DFT results

[r²SCANh] Si2C (space group P4_32_12): average volume per atom = 12.4 Å³/atom
[r²SCAN with HSE06 band edges] Sc4SeS5 (space group C2/m), F atom occupying a Se lattice site (F_Se), Δμ at the growth limit of lowest defect ΔHf: defect formation energy E^f for a mid-gap Fermi level = 0.62 eV
[r2SCAN] Ba6Bi6O17 (space group Immm): mean Ba Bader volume = 25.0 Å³, mean Bi Bader volume = 16.2 Å³, mean O Bader volume = 15.0 Å³
[r2SCAN] SnSi3 (space group Pmma), under uniaxial strain of -2% in the [001] direction: D(E) averaged from about 0.2 eV below to about 0.2 eV above EF = 0.091 states/eV per atom, strain energy per atom = 2.971 meV/atom, applied uniaxial stress (σ > 0 for tension) = -2.010 GPa